a-Sb54Se46 by r2SCAN+rVV10 (remark: a learned potential made the glass) -> dens. 5.58 g cm⁻³
SnGe3Te4 in R3m, rhombohedral by r2SCAN+rVV10 -> mass per unit volume 6.10 g cm⁻³, signed distance to the hull of all other phases (positive above) 38 meV atom⁻¹, cohesion energy 3.29 eV per atom